{"compound": "Mo3Mg2O8", "space_group": "P63mc", "method": "HSE06", "theoretical band gap [eV]": 3.04}